Within r2SCAN+rVV10, the AgGaTe2 (110)/HfS3 (001) interface is found to have a work of interfacial separation of 0.207 J m⁻², a shortest interatomic distance across the interface of 3.59 Å and a dipole potential step across the interface of 0.0266 eV.
the BaSb2O6 (11-20)/HfSiO4 (110) interface was studied in r2SCAN+rVV10, where its work of interfacial separation equals 1.73 J m⁻², its shortest interatomic distance across the interface equals 1.62 Å and its dipole potential step across the interface equals -0.37 eV.
Within r2SCAN+rVV10, the ScTe (10-11)/TaAs2 (20-1) interface is found to have a work of interfacial separation of 2.07 J m⁻², a shortest interatomic distance across the interface of 2.55 Å and a contact potential difference of -1.62 eV.
Within r2SCAN+rVV10, the CaSnF6 (01-12)/RuAs2 (010) interface is found to have a work of interfacial separation of 0.610 J m⁻², a shortest interatomic distance across the interface of 2.32 Å and a dipole potential step across the interface of 0.371 eV.
the CsCl (110)/CsAu (110) interface was studied in r2SCAN+rVV10, where its work of interfacial separation equals 0.547 J m⁻², its shortest interatomic distance across the interface equals 3.54 Å and its dipole potential step across the interface equals -0.0282 eV.
Within r2SCAN+rVV10, C2/m As2Te3(201) on I-42m Cu2CdGeTe4(001) is found to have a work of interfacial separation of 0.28 J m⁻², a shortest interatomic distance across the interface of 2.61 Å and a dipole potential step across the interface of -0.27 eV.
Within r2SCAN+rVV10, the Mo2C (111)/TiC (100) interface is found to have a work of interfacial separation of 3.61 J m⁻², a shortest interatomic distance across the interface of 1.98 Å and a contact potential difference of -0.376 eV.
Within r2SCAN+rVV10, the GdAlO3 (001)/GdTaO4 (001) interface is found to have a work of interfacial separation of 2.05 J m⁻², a shortest interatomic distance across the interface of 1.88 Å and a dipole potential step across the interface of -0.831 eV.